According to DFT-r2SCAN, AgTi3Se6 (space group R-3) has an interband imaginary permittivity ε″ at 0.5 eV of 9.6, an interband imaginary permittivity ε″ at 0.75 eV of 9.5, an interband imaginary permittivity ε″ at 1 eV of 11, an interband imaginary permittivity ε″ at 1.25 eV of 14, an interband imaginary permittivity ε″ at 1.5 eV of 11 and an interband imaginary permittivity ε″ at 2 eV of 8.2.
According to DFT-r2SCAN, TbTiGe (space group I4/mmm) has a Tb 5d partial density of states at the Fermi level per eV per Tb atom of 0.44, a Ti 3d partial density of states at the Fermi level per eV per Ti atom of 0.69, a Ge 4s partial density of states at the Fermi level per eV per Ge atom of 0.004 and a Ge 4p partial density of states at the Fermi level per eV per Ge atom of 0.091.
At the r2SCAN+rVV10 level, C₈H₆BrCl₃O (space group P1̄) shows an electron effective mass of 3.10 m0.
At the DFT-r2SCAN level, MgCd₂OsO₆ (space group P2₁/c) shows a net spin moment of 0.00 μ_B/atom.